{"formula": "tetragonal Ru₃V₂Zr", "sg": "P4/mmm", "case": "Mössbauer signal from 99Ru nuclei", "xc": "r²SCAN", "mean isomer shift against Ru metal [mm/s]": 0.08}